Computed values

MgAl2Te4 in P-42m by r²SCAN + SOC => band gap E_g including spin-orbit coupling (r2SCAN) 1.86 eV